## LuTaS4 (C2/c), +1% uniaxial strain along [001]
HSE12+SOC results
minimum optical phonon frequency ω_min at the Γ point (imaginary modes negative): 70.34 1/cm

## Hf3Ge1.5Si0.5 (P4/mbm), randomly substituted solid solution
r²SCAN results
mean first-shell distance R for Hf–Ge pairs: 2.80 Å
mean first-shell distance R for Hf–Si pairs: 2.78 Å
⟨d_NN(Ge–Ge)⟩: 2.61 Å
mean first-shell distance R for Ge–Si pairs: 2.55 Å
⟨d_NN(Si–Si)⟩: 2.50 Å

## ordered HfS1.6Se0.4 (C2/m)
PET-MAD-S 1.6+D3(BJ) (machine-learned potential) results
polycrystalline shear modulus in the Voigt-Reuss-Hill approximation: 23.02 GPa
Young's modulus (Voigt–Reuss–Hill average): 56.60 GPa
Poisson's ratio (Hill): 0.229

## PtCu6Zn (P4/mmm)
r²SCAN results
electric field gradient V_zz at Zn: -1.73 ×10²¹ V/m²
(V_xx − V_yy)/V_zz at the Zn site: 0.00
magnitude of e²qQ/h at the Zn site: 5.09 MHz
highest ν_NQR(Zn): 1.53 MHz

## Ba8Cr3N8 (C2/m)
r²SCAN results
E above hull: 83 meV atom⁻¹
cohesive energy E_c: 4.27 eV/atom
density ρ: 5.23 g/cc

## monolayer MoSSe (S side down) on Hf(10-10)
r²SCAN+rVV10 with HSE06 band edges results
remark: the sheet didn't stay whole; this method failed a lab check: a barrier's change between two contacts, against spectra
n-type SBH: 1.21 eV
p-type SBH: 0.734 eV

## Li2MgI4 (Cmmm)
r²SCAN results
minimum optical phonon frequency ω_min at the Γ point (imaginary modes negative): 48.25 1/cm
mean high-frequency relative permittivity: 3.780
direction-averaged n(0): 1.944

## Th2Fe17H3 (R-3m)
r²SCAN results
Th spin moment magnitude (with SOC): 0.28 Bohr magnetons
net spin magnetic moment including spin–orbit interaction: 41.44 μB per formula unit

## AuAgIn (I4mm)
GGA-PBEsol results
lattice parameter a: 3.169 Å
c lattice constant: 11.05 Å

## PbMg2Cl6 (P-31m)
HSE06+BSE results
E_b^exc of the direct-exciton ground state: 0.861 eV
energy of the lowest optically active exciton: 4.404 eV
E_onset (α = 10 μm⁻¹): 4.208 eV
reflectance at 589 nm: 12.90 %
refractive index n (λ = 589 nm): 2.121

## Cu5AgAl6 (P2/m)
r²SCAN results
bare conduction-electron plasma energy E_p: 5.93 eV
smallest principal Drude plasma energy ħω_p: 5.63 eV
lowest plasmon frequency: 16.39 eV
plasmonic quality factor −ε_1/ε_2 at 633 nm: 0.33
solar absorptance α_s (opaque): 28 %
visible transmittance T_vis at a film thickness of 10 nm: 10 %

## C2H3KN8O2 (P-1)
r²SCAN+rVV10 results
C45: -6.1 GPa
C46: 1.4 GPa
C56: -1.2 GPa

## La4MgAg (P4/mmm)
r²SCAN results
DOS(E_F): 0.92 per eV per atom

## Sr5Ag2Ga2 (Cmce)
r²SCAN results
electron occupation of the 4d subshell per silver atom: 9.9
centroid of the occupied Ag 4d PDOS (E_F = 0): -5.03 eV
electron occupation of the 4s subshell per gallium atom: 1.5
centroid of the occupied Ga 4s PDOS (E_F = 0): -5.76 eV
electron occupation of the 4p subshell per gallium atom: 3.1
centroid of the occupied Ga 4p PDOS (E_F = 0): -1.16 eV

## CuNiSbS4 (Imma)
r²SCAN results
Ni spin moment magnitude (with SOC): 1.35 Bohr magnetons

## Ta2Nb5Pt (I4/mmm)
r²SCAN results
electric field gradient V_zz at Ta: 16.5 ×10²¹ V/m²
(V_xx − V_yy)/V_zz at the Ta site: 0.00
magnitude of e²qQ/h at the Ta site: 1268 MHz
highest ν_NQR(Ta): 272 MHz

## Cd2V2O7 (C2/m)
GGA-PBEsol results
reciprocal of the direction-averaged inverse hole effective mass: 2.003 m_e
polycrystalline shear modulus in the Voigt-Reuss-Hill approximation: 27.91 GPa
Young's modulus (Voigt–Reuss–Hill average): 76.15 GPa
Poisson's ratio (Hill): 0.364
speed of sound (longitudinal, polycrystalline): 5.245 km/s
isotropic aggregate V_S: 2.424 km/s

## Ag2MgSiS4 (I-42m)
r²SCAN results
bulk modulus: 64 GPa

## VMn (Pm-3m), j: 1.0, double counting: fixed, bands: r2scan, kelvin: 600
r²SCAN+DMFT at 600 K with J = 1 eV and a fixed double counting results
magnetic-ion contribution to the states at the poorer edge of the DMFT gap (0 if there is no gap or a wide band sets it): 0.00 %

## Ta4AlGeC2 (P-6m2), (0001) surface, ending in Ge over Ta and, on the other side, ending in Ta over C, Ta and Al
r²SCAN results
avg. surface energy γ_s: 2.16 J/m²
tensile surface stress averaged over both faces and all in-plane directions: 6.0 N/m

## HgZn2Te3 (Cc), tellurium on the mercury site (Te(Hg)), under the most favorable growth conditions for the defect
r²SCAN+rVV10 with HSE06 band edges results
defect formation energy E^f for a mid-gap Fermi level: 1.79 eV

## NiZn5 (P-62m)
r²SCAN results
mean atoms-in-molecules (AIM) basin volume for Ni: 13.4 Å3
mean atoms-in-molecules (AIM) basin volume for Zn: 13.0 Å3

## α-MnB2O4
HSE results
magnitude of the largest Mn magnetic moment within atomic spheres: 4.24 Bohr magnetons

## NaInP2O7 (P21/c)
r²SCAN results
electron–LO-phonon coupling constant α_e: 2.97
E_b (electron polaron): 166 meV
polaron mass for electrons: 0.92 m_e
Fröhlich α (holes): 8.23
⟨ħω_LO⟩: 54 meV